| formula | symmetry | method | result |
|---|---|---|---|
| CaVF6 | C2/m | r²SCAN+U | mean Bader charge on calcium atoms 1.73 e; mean Bader charge on vanadium atoms 2.48 e; mean Bader charge on fluorine atoms -0.70 e |
| LiAg2InCl6 | #146 | DFT-r2SCAN | mean Bader charge on lithium atoms 0.92 e; mean Bader charge on silver atoms 0.63 e; mean Bader charge on indium atoms 1.75 e; mean Bader charge on chlorine atoms -0.66 e |
| Nb6RhAl | Pm-3 | DFT-r2SCAN | mean Bader charge on niobium atoms 0.33 e; mean Bader charge on rhodium atoms -1.76 e; mean Bader charge on aluminum atoms -0.21 e |
| Sc3IrAl3Si2 | #189 | DFT-r2SCAN | mean Bader charge on scandium atoms 1.54 e; mean Bader charge on iridium atoms -4.48 e; mean Bader charge on aluminum atoms 1.67 e; mean Bader charge on silicon atoms -2.56 e |